DFT results

ZrNbB4 (space group Immm, #71)
functional: r2SCAN meta-GGA
elastic stiffness C44: 248 GPa
elastic stiffness C55: 245 GPa
elastic stiffness C66: 249 GPa

Nd3Os4Ge13 (space group Pm-3n, #223)
functional: r2SCAN meta-GGA
elastic stiffness C11: 218 GPa
elastic stiffness C12: 77.6 GPa
elastic stiffness C44: 67.3 GPa